Calculated properties

* CsPaS3 in P6_3/mmc, No. 194: r2SCAN+rVV10 volume of the unit cell (Z = 2) 328.0 Å³
* Hf2Co3BeSi4 in P-4m2, No. 115: r2SCAN volume of the unit cell 129.9 Å³, number of formula units Z 1
* Sr3Rh2Zn9 in Immm, No. 71: r2SCAN volume of the unit cell (Z = 2) 551.0 Å³
* TiNiSi3 in Cmmm: r2SCAN volume of the unit cell 282.8 Å³, number of formula units Z 4